{"formula": "rutile ZnF2", "sg": "P42/mnm", "case": "F vacancy", "xc": "r2SCAN with HSE06 band edges", "ZPL energy for hole capture by the -1 charge state [eV]": 4.48, "lattice reorganization energy λ (h⁺ capture, initial q = -1) [eV]": 1.93, "average phonon energy for hole capture in charge state -1 [meV]": 36, "HR factor S, lower limit (h⁺ capture, charge state -1)": 53.3, "classical energy barrier for hole capture by multiphonon emission at charge -1 [eV]": 0.84, "luminescence peak if a centre of charge -1 captures a hole radiatively [eV]": 2.55}
{"formula": "SrCu4As2(0001) surface", "sg": "R-3m", "case": "top layer Cu, then Cu and As", "xc": "r²SCAN", "γ_surf [J m⁻²]": 0.89}
{"formula": "PbTe2", "sg": "Pa-3", "xc": "r2SCAN+rVV10 shifted to the HSE06 gap", "direct optical absorption coefficient α at λ = 589 nm [per μm]": 22, "photovoltaic efficiency limit of a 0.5 μm film from direct optical transitions [%]": 13.0}
{"formula": "ZrTiN2", "sg": "Pmma", "xc": "PBEsol+DMFT", "largest long-lived d-shell local moment in the paramagnetic state [μB]": 0.099, "largest instantaneous d-shell magnetic moment [μB]": 1.443, "m*/m_band": 1.139}
{"formula": "MnFeCo3Ni3", "sg": "P4mm", "case": "+3.6% equibiaxial strain in (001)", "xc": "WC", "average DOS within approximately ±0.2 eV of the Fermi level [states/eV per atom]": 1.164, "electron spin polarization in an energy window around E_F [%]": -1.74, "highest spin moment of any atom [μB]": 2.643}
{"formula": "BaRh3Si2", "sg": "Imma", "xc": "r²SCAN", "ħω_p (intraband, unscreened) [eV]": 3.87, "minimum unscreened ħω_p over polarizations [eV]": 2.44, "lowest-energy plasmon [eV]": 12.68, "solar energy absorption of an opaque layer [%]": 48, "fraction of daylight transmitted by a 10-nm-thick film [%]": 27, "width of the photon-energy range with hyperbolic dispersion [eV]": 0.00}
{"formula": "Ti6In2N", "sg": "P-3m1", "xc": "r²SCAN", "remark": "metallic, and in good metals electrons carry most of the heat", "B/G ratio": 1.82, "longitudinal sound velocity [km s⁻¹]": 5.87, "shear wave velocity [km s⁻¹]": 3.30, "Debye sound velocity v_D [km s⁻¹]": 3.67, "Debye characteristic temperature [K]": 431, "κ_min [W/mK]": 1.1}
{"formula": "Pm-3m NbIr3(100) on Pm-3m BaZrO3(100)", "xc": "r2SCAN+rVV10", "closest atomic contact across the interface [Å]": 2.11, "interfacial dipole energy [eV]": 2.08}
{"formula": "CaCu2Co2AuGe2O12", "sg": "Pnnn", "xc": "HSE06", "calculated energy gap [eV]": 1.50}
{"formula": "amorphous SiO2/HfO2 with an oxide layer of 75% Sn and 25% Ta", "xc": "r²SCAN", "remark": "a learned potential made the glass", "change in threshold voltage [V]": -0.065, "thickness increase [Å]": 2.90, "relative energy per cation (crystalline oxide = 0) [eV]": 0.654}
{"formula": "2-MnP4", "sg": "P-1", "case": "interstitial H", "xc": "r2SCAN with HSE06 band edges", "ZPL energy for hole capture by the 0 charge state [eV]": 0.90, "lattice reorganization energy λ (h⁺ capture, initial q = 0) [eV]": 0.38, "average phonon energy for hole capture in charge state 0 [meV]": 49, "HR factor S, lower limit (h⁺ capture, charge state 0)": 7.6, "classical energy barrier for hole capture by multiphonon emission at charge 0 [eV]": 0.18, "luminescence peak if a centre of charge 0 captures a hole radiatively [eV]": 0.52}
{"formula": "NaFeAs2O6", "sg": "R3", "xc": "v2-sregTM", "remark": "not the ground state", "highest spin moment of any atom [μB]": 3.990}